{"compound": "BiFe2O9Sr3", "space_group": "P-3m1", "method": "r²SCAN+U", "density of states at the Fermi level [per eV per atom]": 0.065}